Calculated properties

formula; space group; functional; remark; result
Hf5Co4Pt; P4/mmm; r2SCAN; -; "volume of the conventional unit cell 164.2 Å³; number of atoms in the cell 10; volume per atom 16.42 Å³"
MgTi2C; R3m, #160; PET-OMat-S (machine-learned potential); -; "conventional cell volume (hexagonal axes) 185.9 Å³; number of atoms in the cell 12"
CdCo2P2; I4/mmm, #139; r2SCAN; -; unit cell volume (Z = 2) 132.0 Å³
In5P2As2Sb; Cm, #8; HSE06; -; cell volume (20 atoms) 569.8 Å³
HfTa11C6; P-3m1, #164; r2SCAN; -; unit cell volume (Z = 2) 502.9 Å³
IrNi4Si10; Immm; PET-OMat-S (machine-learned potential); -; "cell volume V 412.9 Å³; number of atoms in the cell 30"
RbScTe2; P63/mmc; HSE06; -; unit cell volume (Z = 2) 273.3 Å³
Ba2PdO3; Immm, #71; r2SCAN; -; "volume of the conventional unit cell 210.1 Å³; number of formula units Z 2"
Mg2Fe3Ga; R-3m; PET-OMat-S (machine-learned potential); -; conventional cell volume (hexagonal axes, 18 atoms) 263.9 Å³
SrMgZn2Ge2; P-3m1; SOGGA; -; unit cell volume (Z = 1) 119.5 Å³
Na2AsH; I4mm, #107; PBEsol; -; "volume of the conventional unit cell 172.1 Å³; number of atoms in the cell 8"
Co2MnFe2HfO8; C2/m, #12; r2SCAN+U; -; cell volume V (Z = 2) 322.0 Å³
Mg3Mn(BF4)8; C2/m, #12; r2SCAN+rVV10; -; "conventional cell volume 976.8 Å³; number of atoms in the cell 88; volume per atom 11.10 Å³"
wolframite-type manganese(II) molybdate; P2/c, #13; HSE06+D3; D3 may have made this false; "unit cell volume (12 atoms) 133.6 Å³; volume per atom 11.13 Å³"
SmPd2Ga; Pnma, #62; r2SCAN; -; unit cell volume (16 atoms) 299.4 Å³
Nb3Pd; Cmmm, #65; CHGNet 0.3.0 (machine-learned potential); -; "volume of the unit cell 140.2 Å³; number of formula units Z 2"
sodium lutetium tetrafluoride; C2/m, #12; r2SCAN; -; "volume of the unit cell 307.2 Å³; number of atoms in the cell 24; volume per atom 12.80 Å³"
In6Sb5Bi; P-4m2, #115; PET-OMAD-S (machine-learned potential); -; "cell volume (Z = 1) 421.0 Å³; volume per atom 35.08 Å³"
Ce15B8N25; R-3c, #167; r2SCAN; -; "conventional cell volume (hexagonal axes, 288 atoms) 3666 Å³; volume per atom 12.73 Å³"
Pb3TiZr2O9; Cmmm, #65; r2SCAN; -; "conventional cell volume 413.2 Å³; number of formula units Z 2"
CuNi3Zn4; I4/mmm, #139; LDA; -; "unit-cell volume 178.6 Å³; number of formula units Z 2; volume per atom 11.16 Å³"
WCuAl; Imma, #74; EAM (force field); -; "cell volume 175.3 Å³; number of atoms in the cell 12; volume per atom 14.61 Å³"
BaPtWO6; P312, #149; r2SCAN+rVV10; -; unit-cell volume (Z = 1) 136.5 Å³
Ti5TaO3; P31m; r2SCAN; -; unit cell volume (Z = 1) 111.1 Å³
AgScSe2; R-3m, #166; r2SCAN; -; "unit cell volume (hexagonal axes, Z = 3) 264.2 Å³; volume per atom 22.02 Å³"
Ru4RhAg; P-6m2, #187; optPBE-vdW; -; "unit-cell volume (6 atoms) 87.64 Å³; volume per atom 14.61 Å³"
HgMg4SeTe4; Cm; PBEsol; -; "volume of the conventional unit cell (20 atoms) 642.5 Å³; volume per atom 32.12 Å³"
K4IBr3; Pm-3m; PBE; -; "unit cell volume 319.9 Å³; number of formula units Z 1; volume per atom 39.98 Å³"
Ti2NbSe3Te3; P3m1, #156; rev-vdW-DF2; -; "conventional cell volume 214.7 Å³; number of atoms in the cell 9"
AlB2-type TiB2; P6/mmm; PBEsol; -; "unit cell volume 25.13 Å³; number of formula units Z 1; volume per atom 8.376 Å³"
Ti4N2AsSb; P-6m2, #187; LAK; -; "unit cell volume 112.5 Å³; number of formula units Z 1"
CrNb10VAsTe15; Pm, #6; r2SCAN; -; unit cell volume (Z = 1) 679.0 Å³